First-principles data

Crystal	Space group	System	Functional	Surface energy [J/m2]
(0 1 0)-oriented post-titanite CaGe<sub>2</sub>O<sub>5</sub> surface	-	top layer a half layer of Ge<sub>2</sub>O<sub>2</sub>, then O	r2SCAN	1.40
(1 1 1)-oriented Li<sub>2</sub>PdSb surface	Fm-3m	-	r2SCAN+rVV10	0.62